Calculated properties

compound; symmetry; system; theory; linear specific heat coefficient γ [mJ/(mol K²)]
CuO2F; C2221; -; PBEsol+DMFT; 2.340
CrCo2; Immm; -; PBEsol+DMFT; 18.171
ZrHfMo; I4mm; -; PBEsol+DMFT; 12.048
BaNi; P63/mmc; -; PBEsol+DMFT; 3.676
HfTiRu; Cmcm; -; PBEsol+DMFT; 7.560
Co2PtAl4; Imm2; -; PBEsol+DMFT; 10.829
ScNiP(010) slab; Pnma; 5.6 Å film; PBEsol+DMFT; 4.827
VGaO2; R-3m; -; PBEsol+DMFT; 12.956